Computed values

1. Pt₈Cu₂Sn (C2/m): r²SCAN shortest Pt–Cu distance 2.65 Å, shortest Pt–Sn distance 2.75 Å
2. NiPd6Al2 (Fmmm): r²SCAN shortest Pd–Al distance 2.52 Å, shortest Ni–Pd distance 2.58 Å
3. Mg₃Zr₂TaN₆ (C2/m): r²SCAN shortest Ta–N distance 2.14 Å, shortest Mg–N distance 2.21 Å, shortest Zr–N distance 2.21 Å
4. BiMgO(AsO₄) (P1̄): r²SCAN shortest As–O distance 1.67 Å, shortest Mg–O distance 2.03 Å, shortest Bi–O distance 2.10 Å
5. LiTaO₃ (C2/m): r²SCAN shortest Ta–O distance 1.82 Å, shortest Li–O distance 1.85 Å
6. Li₂Ba₃PaO₆ (P3̄m1): r²SCAN shortest Li–O distance 1.87 Å, shortest Pa–O distance 2.17 Å, shortest Ba–O distance 2.86 Å
7. Y12Co6Cu (Im-3): r²SCAN dNN(Co–Co) 2.16 Å, shortest Y–Co distance 2.70 Å, shortest Y–Cu distance 3.44 Å
8. TlIrP₂S₇ (C2): r²SCAN shortest P–S distance 2.01 Å, shortest Ir–S distance 2.39 Å, shortest Tl–S distance 3.35 Å